First-principles data

- Y₂Ga₃ (Cmcm): r2SCAN θD from the mean sound velocity 367.4 K
- Sn₂TeS₆ (P3̄1m): r2SCAN + SOC (remark: The undoped crystal's own electrons and holes change the coefficient by 10 μV/K or more up to 10¹⁸ per cm³ at 900 K, and the second set's often at heavier doping and lower temperature too. Those values hang on the gap, and on giving electrons and holes the same relaxation time. r2SCAN usually makes a gap too narrow. HSE06 gives these bands a gap of 1.36 eV) ratio of a-axis electrical conductivity to relaxation time at 600 K without doping 0.00089 ×10¹⁸ per Ω m s, ratio of a-axis electrical conductivity to relaxation time at 900 K without doping 0.041 ×10¹⁸ per Ω m s, undoped conductivity σ along lattice vector c divided by scattering time τ at 600 K 0.00059 ×10¹⁸ per Ω m s, undoped conductivity σ along lattice vector c divided by scattering time τ at 900 K 0.020 ×10¹⁸ per Ω m s
- ordered MoSe₁.₅S₀.₅ (P3m1): r2SCAN+rVV10 and r2SCAN Fröhlich α (holes) 0.030, Eb (hole polaron) 1.1 meV, hole polaron effective mass 0.91 m_0, mean energy of the longitudinal polar phonons 36 meV
- a-Sb₂₉Te₇₁: r2SCAN+rVV10 (remark: a learned potential made the glass) harmonic cV at 100 K 0.170 kJ/(kg K), harmonic cV at 150 K 0.184 kJ/(kg K), harmonic cV at 200 K 0.190 kJ/(kg K), harmonic cV at 250 K 0.193 kJ/(kg K), harmonic cV at 300 K 0.194 kJ/(kg K), harmonic cV at 400 K 0.196 kJ/(kg K)
- CuMgPtO₄ (Imma): r2SCAN+U minimum copper–oxygen bond distance d_min 1.89 Å, minimum platinum–oxygen bond distance d_min 2.01 Å, minimum magnesium–oxygen bond distance d_min 2.06 Å
- Fe₂MnAl (I4mm): r2SCAN mean phonon frequency ⟨ω⟩ for Fe atoms 183 cm^-1, mean phonon frequency ⟨ω⟩ for Mn atoms 201 cm^-1, mean phonon frequency ⟨ω⟩ for Al atoms 294 cm^-1
- ordered In₀.₅Ga₀.₅As₀.₅P₀.₅ (P4̄m2), -0.75% uniaxial strain along [001]: HISS V/N 23.7 A^3/atom
- LaAu₃Sn (Cmcm): r2SCAN EFG Vzz (La) -4.37 ×10²¹ V/m², η of the EFG at La 0.53, magnitude of the La quadrupole coupling constant 21.7 MHz, highest La NQR frequency 4.52 MHz, EFG Vzz (Sn) -13.5 ×10²¹ V/m², η of the EFG at Sn 0.42
- PrRuGe (P4/nmm): r2SCAN bare intraband plasma frequency ħω_p 3.26 eV, minimum unscreened plasma energy over polarizations 3.12 eV, lowest plasmon energy 14.66 eV, solar absorptance of an opaque sample 50 %, visible transmittance T_vis at a film thickness of 10 nm 24 %, energy width ΔE of the hyperbolic window 0.00 eV
- PbBi₂Se₂S₂ (R3̄m): r2SCAN+rVV10 E above hull 1 meV/atom, E_coh per atom 3.33 eV/atom, ρ_calc 7.31 g/cc, spin-orbit-corrected formation energy per atom -0.400 eV/atom
- Cr₂Pt₆B (Fm3̄m): r2SCAN imaginary part of the dielectric constant due to interband transitions at 0.5 eV 72, imaginary part of the dielectric constant due to interband transitions at 0.75 eV 45, imaginary part of the dielectric constant due to interband transitions at 1 eV 30, imaginary part of the dielectric constant due to interband transitions at 1.25 eV 25, imaginary part of the dielectric constant due to interband transitions at 1.5 eV 30, imaginary part of the dielectric constant due to interband transitions at 2 eV 31
- La₂Pd₆As (C2/m): r2SCAN 450 nm reflectance 45 %, 550 nm reflectance 46 %, 633 nm reflectance 49 %, 650 nm reflectance 50 %
- Ga2Al6N4Sb3As (Cm): SevenNet-0 (machine-learned potential) (remark: doubtful: it relaxed to a cell whose proportions differ from the given one's by over 8%) formation energy -0.38 eV/atom
- HfZrMoN3 (P63mc): HSE06 theoretical Eg 0.00 eV
- CsRbSnS₃ (C2/m): r2SCAN+rVV10 elastic constant C44 2.6 GPa, elastic constant C55 12.1 GPa, elastic constant C66 3.7 GPa, elastic constant C15 5.7 GPa, elastic constant C25 -0.4 GPa, elastic constant C35 -3.0 GPa
- CsLi₂TcBr₈ (P1̄): r2SCAN+rVV10 E above hull 80 meV/atom, E_coh per atom 3.02 eV/atom, ρ_calc 4.17 g/cc
- PaTcPO (P4/nmm): r2SCAN Pa atomic magnetic moment μ(Pa) 0.53 μB, Tc atomic magnetic moment μ(Tc) -0.06 μB
- AlZr₃Si₂Se₂S (Pmmn): r2SCAN formation energy -1.19 eV/atom
- BaSr₂Si₃O₉ (P1̄): r2SCAN me* (DOS) 0.45 m_0, effective density of states in the conduction band at 300 K 7.6e+18 cm^-3, energy difference between the first and second conduction bands 1.04 eV, hole effective mass 3.4 m_0, valence-band density-of-states effective mass 7.6 m_0, VB effective density of states at 300 K 5.2e+20 cm^-3
- Sr₂HfNbSe₆ (P4/mmm): optB88-vdW V/N 27.5 A^3/atom
- CaSc₂Pd₂ (P4/mbm): optPBE-vdW (remark: doubtful) DOS within ~0.2 eV of EF 0.811 states/eV per atom
- Na5H29I2O24 (P-1): r2SCAN+rVV10 average electron effective mass 1.50 m_0
- HfGe(BO₃)₂ (R3̄): r2SCAN (remark: has imaginary modes; without LO-TO splitting) highest phonon wavenumber at q = 0 (without LO–TO splitting) 1240 cm^-1
- ScHf₂NiCu₂Al₃ (Amm2), neutral Cu vacancy defect, 36-atom cell: r2SCAN average outward displacement of the defect's nearest neighbors 0.011 Å, maximum host-atom displacement 0.047 Å
- Mg₂ZnIn (I4/mmm): r2SCAN Zn 3d partial density of states at the Fermi level per eV per Zn atom 0.008, In 5s partial density of states at the Fermi level per eV per In atom 0.073, In 5p partial density of states at the Fermi level per eV per In atom 0.48
- Bi₂₅FeO₃₉ (P1): r2SCAN+U (remark: the magnetic order is undecided) maximum atomic magnetic moment μ_max 3.76 μB, net magnetization 0.05 T, FM stabilisation energy against the most favourable competing order 0.0 meV per magnetic atom
- SrPtRhO₆ (P312): r2SCAN + SOC m_orb(Pt) for M ∥ c 0.050 μB, m_orb(Rh) for M ∥ c 0.078 μB, m_orb(O) for M ∥ c 0.014 μB, Pt orbital moment for magnetization along [1 1̄ 0] 0.077 μB, Rh orbital moment for magnetization along [1 1̄ 0] 0.085 μB, O orbital moment for magnetization along [1 1̄ 0] 0.016 μB
- AsP (C2/m): r2SCAN+rVV10 threshold photon energy ħω_ib for interband absorption 1.76 eV, solar absorptance of an opaque sample 68 %, visible transmittance T_vis at a film thickness of 10 nm 52 %, energy width ΔE of the hyperbolic window 0.00 eV, avg. Im ε_inter for λ from 800 to 2500 nm 0.10
- chalcopyrite CdSnAs₂, -0.5% biaxial strain in the (100) plane: r2SCAN lowest zone-center optical phonon frequency (negative if imaginary) 43.71 cm^-1
- CsRbMgSn (Amm2), Sb dopant on a Sn site (site 1 of 2), 1 in 8: r2SCAN+D3(BJ)-ATM (remark: doubtful) energy of substitution -0.82 eV
- Bi2MgSe4 (R-3m): r2SCAN shifted to the HSE06 gap + SOC theoretical onset–gap separation (E_onset − E_gap) 0.21 eV, absorption threshold for vertical transitions at α = 10 μm⁻¹ 1.54 eV, α at 589 nm (direct transitions only) 19 per μm, photovoltaic efficiency limit of a 0.5 μm film from direct optical transitions 14.5 %
- Gd₂O₃(110)/AlP(110) stack: r2SCAN+rVV10 with HSE06 band edges (remark: 4f levels left out) band offset VBM(film) − VBM(substrate) -2.59 eV, band offset CBM(film) − CBM(substrate) 0.53 eV